Computed values

When Cs3TlCl4 [Im-3m] is calculated with r2SCAN+rVV10, the total magnetic moment per formula unit is 0.00 μB.